Calculated properties

## W2OsIr [Pmm2]
time-dependent r2SCAN results
TDDFT principal electron energy-loss peak position: 28.1 eV